DFT results

formula	symmetry	method	density [g/cm³]	energy above the convex hull of competing phases [meV per atom]
Y$_{2}$BiInTa$_{2}$O$_{12}$	P2/c, monoclinic	PBEsol	7.82	29